Q: What does r²SCAN give for Fe4Ta2O9 in C2, monoclinic?
A: The E_form is -2.13 eV/atom.

Task: estimate the r²SCAN result for Rb3Co4F12 in P4/mmm, tetragonal.
Answer: E_form -2.50 eV/atom

Q: What does r²SCAN give for Ba8Hf7TiO24 in P4mm?
A: The E_form is -3.62 eV/atom.

Q: What does r2SCAN+rVV10 give for Mg2PdIn2 in I4/mmm?
A: The E_form is -0.35 eV/atom.

Q: What does PBEsol give for Pb2HgTe3 in P-3m1, trigonal?
A: The E_form is -0.23 eV/atom.

Q: What does r²SCAN give for Ba2Au2Pb in P4/mbm, tetragonal?
A: The E_form is -0.75 eV/atom.

Q: What does r²SCAN give for W6Co6C in Fd-3m?
A: The E_form is 0.01 eV/atom.

Task: estimate the PET-OMat-S (machine-learned potential) result for Ti2ZrVGe2Si6 in C222, orthorhombic.
Answer: E_form -0.46 eV/atom

Q: What does r²SCAN give for InAlSe2S in R3m, rhombohedral?
A: The E_form is -0.86 eV/atom.

Q: What does r²SCAN give for Mg2Pt3O8 in P63mc, hexagonal?
A: The E_form is -1.34 eV/atom.

Q: What does r2SCAN+rVV10 give for ThAgSnH in P3m1, trigonal?
A: The E_form is -0.44 eV/atom.

Task: estimate the r²SCAN result for Sr2MnMoO6 in I4/mmm, tetragonal.
Answer: E_form -2.66 eV/atom

Task: estimate the r2SCAN+U result for Na5Co7F24 in P-1, triclinic.
Answer: E_form -2.46 eV/atom

Q: What does PET-OMat-S (machine-learned potential) give for TiRu2Cu in P4/mmm, tetragonal?
A: The E_form is -0.18 eV/atom.

Q: What does HSEsol give for HfIBr2 in Amm2, orthorhombic?
A: The E_form is -1.33 eV/atom.

Q: What does PBEsol give for Li2As in Fm-3m, cubic?
A: The E_form is -0.41 eV/atom.

Task: estimate the r²SCAN result for Sc2Pt2In in C2/c, monoclinic.
Answer: E_form -1.04 eV/atom

Q: What does r2SCAN+U give for Fe4F13 in Cm, monoclinic?
A: The E_form is -2.43 eV/atom.

Q: What does r²SCAN give for BaAgCuS2 in P4/nmm, tetragonal?
A: The E_form is -1.07 eV/atom.

Task: estimate the r²SCAN result for ScMo2B6 in R-3m.
Answer: E_form -0.61 eV/atom

Q: What does PBE give for Cr2Ni3Ga2B2 in Cmmm, orthorhombic?
A: The E_form is -0.36 eV/atom.

Task: estimate the r²SCAN result for Fe3Co4Ge in P4/mmm, tetragonal.
Answer: E_form -0.21 eV/atom

Q: What does r²SCAN give for BaBPO5 in P3121?
A: The E_form is -2.91 eV/atom.

Task: estimate the r²SCAN result for Nb2V3Ga in Amm2, orthorhombic.
Answer: E_form -0.19 eV/atom

Task: estimate the r²SCAN result for cubic double perovskite Ba2YIrO6.
Answer: E_form -2.64 eV/atom

Q: What does r2SCAN+U give for Tl2CuNiCl6 in I4/mmm?
A: The E_form is -0.98 eV/atom.

Q: What does r2SCAN+rVV10 give for K5V3F20 in P-1, triclinic?
A: The E_form is -3.07 eV/atom.

Q: What does r2SCAN+D4 give for scandium oxyiodide in P4/nmm, tetragonal?
A: The E_form is -2.80 eV/atom.

Q: What does r2SCAN+rVV10 give for Mo2SbS2 in P21/m?
A: The E_form is -0.62 eV/atom.

Q: What does r²SCAN give for double perovskite Ba2LuNbO6?
A: The E_form is -3.41 eV/atom.

Q: What does r²SCAN give for TiVB3 in Cmcm, orthorhombic?
A: The E_form is -1.01 eV/atom.

Q: What does r²SCAN give for Sc3Pd2Au7 in P4/mmm (no spin)?
A: The E_form is -0.59 eV/atom.